Calculated properties

Compound & Theory & Remark & Result & experiment \\
\hline
orthorhombic Sr$_{2}$Si(001)/monoclinic As$_{2}$Te$_{3}$(100) interface & r2SCAN+rVV10 & - & separation work 1.27 J/m²; shortest nearest-neighbour distance across the interface 2.41 angstrom; interface dipole potential step ΔV -1.81 eV & - \\
normal spinel MgIn$_{2}$S$_{4}$(100)/tetragonal Cu$_{2}$HgGeS$_{4}$(001) interface & r2SCAN+rVV10 & - & separation work 0.484 J/m²; shortest nearest-neighbour distance across the interface 2.20 angstrom; interface dipole potential step ΔV 0.0153 eV & - \\
hexagonal SrIn$_{2}$P$_{2}$(0001)/hexagonal MoTe$_{2}$(0001) interface & r2SCAN+rVV10 & - & separation work 0.761 J/m²; shortest nearest-neighbour distance across the interface 3.01 angstrom; interface dipole potential step ΔV -0.0498 eV & - \\
F-43m AlSb(110) on I41/amd ZrSiO4(100) & r2SCAN+rVV10 & - & separation work 1.08 J/m²; shortest nearest-neighbour distance across the interface 1.83 angstrom; interface dipole potential step ΔV 0.67 eV & - \\
tetragonal MgH$_{2}$(101)/zircon-type NbBO$_{4}$(110) interface & r2SCAN+rVV10 & - & separation work 2.15 J/m²; shortest nearest-neighbour distance across the interface 1.81 angstrom & - \\
Pt(001) on MgO(110) (rock salt structure) & r2SCAN+rVV10 & this method failed a lab check: a work of adhesion's change between two substrates & ideal work of separation (W$_{sep}$) 2.05 J/m²; work of adhesion (capped at twice the metal surface energy) 2.05 J/m²; wetting angle 100 degrees & Pt on MgO: work of adhesion = 1.51 J/m² ((100) face, solid metal particles, ultrahigh vacuum, GISAXS particle shape) \\
P63/mmc AuSn(10-11) on R-3m Ti8C5(01-12) & r2SCAN+rVV10 & - & separation work 2.55 J/m²; shortest nearest-neighbour distance across the interface 2.27 angstrom; contact potential across the interface 0.69 eV & - \\
cubic FeRh(110)/P-Ti$_{3}$AlC(110) interface & r2SCAN+rVV10 & - & separation work 4.44 J/m²; shortest nearest-neighbour distance across the interface 2.58 angstrom & - \\
monoclinic Cu$_{2}$SnS$_{3}$(010)/cubic GaP(110) interface & r2SCAN+rVV10 & - & separation work 1.73 J/m²; shortest nearest-neighbour distance across the interface 2.23 angstrom; interface dipole potential step ΔV 0.383 eV & - \\
Im-3m W(110) on I-42d ZnSiAs2(110) & r2SCAN+rVV10 & this method failed a lab check: work of separation & separation work 3.09 J/m² & - \\
cubic NaF(100)/cubic spinel ZnAl$_{2}$S$_{4}$(100) interface & r2SCAN+rVV10 & - & separation work 0.337 J/m²; shortest nearest-neighbour distance across the interface 1.83 angstrom; interface dipole potential step ΔV -2.21 eV & - \\
orthorhombic KAs(010)/hexagonal ZnO(0001)A interface & r2SCAN+rVV10 & - & separation work 1.14 J/m²; shortest nearest-neighbour distance across the interface 2.47 angstrom; interface dipole potential step ΔV -1.66 eV & - \\
Ta-terminated TaN(10−11) (tungsten carbide structure) covered by Ga(010) & r2SCAN+rVV10 & - & ideal work of separation (W$_{sep}$) 3.25 J/m²; work of adhesion (capped at twice the metal surface energy) 2.64 J/m²; wetting angle 0 degrees; interfacial separation 2.26 angstrom & - \\
F-43m GaSb(110) on P-43m Cu3TaS4(110) & r2SCAN+rVV10 & - & separation work 0.638 J/m²; shortest nearest-neighbour distance across the interface 2.43 angstrom; interface dipole potential step ΔV 0.254 eV & - \\
tetragonal CuAl$_{2}$(101)/hexagonal MnAs(10-10) interface & r2SCAN+rVV10 & - & separation work 1.52 J/m²; shortest nearest-neighbour distance across the interface 2.32 angstrom; contact potential across the interface -0.25 eV & - \\
tetragonal MgSiAs$_{2}$(101)/tetragonal AgGaS$_{2}$(101) interface, coincidence cell 3 & r2SCAN+rVV10 & - & separation work 1.12 J/m²; smallest atom-to-atom distance between the two slabs 2.39 angstrom; interfacial dipole shift -1.11 eV & - \\
monoclinic PbTi$_{3}$O$_{7}$(100)/cubic SrTiO$_{3}$(110) interface & r2SCAN+rVV10 & - & separation work 1.34 J/m²; shortest nearest-neighbour distance across the interface 1.86 angstrom; interface dipole potential step ΔV -0.453 eV & - \\
Fm-3m Ca(100) on Fm-3m YSb(100) & r2SCAN+rVV10 & - & separation work 1.05 J/m²; shortest nearest-neighbour distance across the interface 3.03 angstrom; contact potential across the interface -1.23 eV & - \\
tetragonal LaOF(100)/cubic SrTiO$_{3}$(110) interface, coincidence cell 3 & r2SCAN+rVV10 & - & separation work 1.03 J/m²; shortest nearest-neighbour distance across the interface 2.40 angstrom; interface dipole potential step ΔV -1.16 eV & - \\
cubic Mo$_{3}$Ge(100)/cubic TiN(100) interface & r2SCAN+rVV10 & - & separation work 2.50 J/m²; shortest nearest-neighbour distance across the interface 2.05 angstrom; contact potential across the interface 1.14 eV & - \\
tetragonal TiAlN$_{2}$(001) [rock salt (100)]/orthorhombic Mo$_{2}$C(101) interface & r2SCAN+rVV10 & - & separation work 3.80 J/m²; shortest nearest-neighbour distance across the interface 2.11 angstrom; contact potential across the interface -2.65 eV & - \\
Pm-3m HoRh(110) on Pnma TiSi(210) & r2SCAN+rVV10 & - & separation work 2.67 J/m²; shortest nearest-neighbour distance across the interface 2.35 angstrom; contact potential across the interface -0.670 eV & - \\
fcc Ni(111)/TiSi$_{2}$(010) [Fddd] interface & r2SCAN+rVV10 & - & separation work 3.96 J/m²; shortest nearest-neighbour distance across the interface 2.19 angstrom; contact potential across the interface 0.450 eV & - \\
tetragonal ZnSiAs$_{2}$(100)/cubic GaAs(100) interface, coincidence cell 2 & r2SCAN+rVV10 & - & separation work 2.18 J/m²; smallest atom-to-atom distance between the two slabs 2.38 angstrom; interfacial dipole shift 0.53 eV & - \\
rhombohedral CaCN$_{2}$(01-12)/cubic PbTe(110) interface & r2SCAN+rVV10 & - & separation work 0.424 J/m²; shortest nearest-neighbour distance across the interface 2.60 angstrom; interface dipole potential step ΔV -0.580 eV & - \\
orthorhombic GdAlO$_{3}$(110)/rhombohedral InSe(0001) interface & r2SCAN+rVV10 & - & separation work 0.337 J/m²; shortest nearest-neighbour distance across the interface 3.03 angstrom; interface dipole potential step ΔV 0.0503 eV & - \\
CdI2-type PdTe$_{2}$(0001)/cubic LaPb$_{3}$(111) interface & r2SCAN+rVV10 & - & separation work 1.07 J/m²; shortest nearest-neighbour distance across the interface 3.11 angstrom; contact potential across the interface 1.18 eV & - \\
P-3m1 MgBr2(0001) on F-43m GaN(110), fit 3 & r2SCAN+rVV10 & - & separation work 0.287 J/m²; shortest nearest-neighbour distance across the interface 3.17 angstrom; interface dipole potential step ΔV -0.417 eV & - \\
P42/m La2Pd2O5(110) on Pnma YScO3(110) & r2SCAN+rVV10 & - & separation work 1.97 J/m²; shortest nearest-neighbour distance across the interface 2.19 angstrom; interface dipole potential step ΔV -1.53 eV & - \\
bct In(101)/cubic ScPd$_{3}$(111) interface & r2SCAN+rVV10 & - & separation work 2.48 J/m²; shortest nearest-neighbour distance across the interface 2.73 angstrom; contact potential across the interface -0.534 eV & - \\
orthorhombic ZrSi(001)/tetragonal Mo$_{5}$Ge$_{3}$(101) interface & r2SCAN+rVV10 & - & separation work 4.08 J/m²; shortest nearest-neighbour distance across the interface 2.42 angstrom; contact potential across the interface -0.80 eV & - \\
cubic ZrN(100)/NaCl-type LiI(100) interface, coincidence cell 2 & r2SCAN+rVV10 & this method failed a lab check: work of separation & separation work 0.411 J/m² & - \\